When InLaCa$_2$Te$_4$ [P2/m, monoclinic] (at 300 K) is calculated with r2SCAN+rVV10, the κ$_L$ ∥ a (within one 100 nm grain) is 2.0 W/(m·K), the lattice thermal conductivity along the b axis within a single 100 nm grain is 2.2 W/(m·K) and the intragranular κ$_{lat}$ along the c axis (grain size 100 nm) is 2.0 W/(m·K).
When AuGeSiP3 [Cm] is calculated with r2SCAN, the C46 is -15.1 GPa.
When HfSc$_4$Y [Amm2, orthorhombic] is calculated with r2SCAN, the C44 is 28.7 GPa, the C55 is 37.6 GPa and the C66 is 34.0 GPa.
When PbRbI$_3$ [Pnma, orthorhombic] is calculated with r2SCAN+rVV10, the C11 is 19.4 GPa, the C12 is 15.0 GPa, the C13 is 12.1 GPa, the C22 is 27.5 GPa, the C23 is 11.8 GPa and the C33 is 27.8 GPa.
When SrCa$_2$P$_2$O$_8$ [R$\bar{3}$m, rhombohedral] is calculated with r2SCAN, the energy above the convex hull is 21 meV atom⁻¹, the cohesion energy is 5.85 eV atom⁻¹ and the density ρ is 3.88 g/cc.
When V$_5$Se$_8$ [C2/m, monoclinic] is calculated with r2SCAN, the d ln M/d ln V is 0.36 and the bulk modulus (K) is 62.6 GPa.
We ran LDA on a (001)-oriented Au$_2$Y surface [I4/mmm, tetragonal] (4.5 Å film) and found that its D(E) averaged from about 0.2 eV below to about 0.2 eV above E$_F$ is 0.672 states/eV per atom.
When CuLa$_2$Sb$_4$ [P$\bar{4}$m2, tetragonal] is calculated with PBEsol + SOC, the median phonon energy weighted by contribution to the resistivity at 77 K is 11 meV.
We ran r2SCAN on Zr6RhIn2 [P-62m] and found that its n(In 5p) per atom summed over filled states is 2.5 and its centroid of the occupied In 5p PDOS (E$_F$ = 0) is -2.08 eV.
We ran r2SCAN on PtGeS [Pca2$_1$, orthorhombic] and found that its C11 is 300 GPa, its C12 is 72.2 GPa, its C13 is 70.8 GPa, its C22 is 299 GPa, its C23 is 66.5 GPa and its C33 is 307 GPa.
When Pb2CrF6 [P-1] is calculated with r2SCAN+U, the energy above the convex hull is 55 meV atom⁻¹, the density ρ is 7.35 g/cc and the formation energy E$_f$ calculated with spin–orbit coupling (SOC) is -2.526 eV atom⁻¹.
We ran r2SCAN + SOC on hole carriers in Ru$_3$Hf$_2$Sb$_2$ [R3m, rhombohedral] (remark: The undoped crystal's own electrons and holes change the coefficient by 10 μV/K or more up to 10¹⁸ per cm³ at 600 K and up to 10¹⁹ at 900 K, and the second set's often at heavier doping and lower temperature too. Those values hang on the gap, and on giving electrons and holes the same relaxation time. HSE06 gives these bands a gap of 1.05 eV) and found that its S (600 K, doping 1e+18 cm⁻³) is 519 μV K⁻¹, its S (600 K, doping 1e+19 cm⁻³) is 369 μV K⁻¹, its S (600 K, doping 1e+20 cm⁻³) is 188 μV K⁻¹ and its S (600 K, doping 1e+21 cm⁻³) is 63 μV K⁻¹.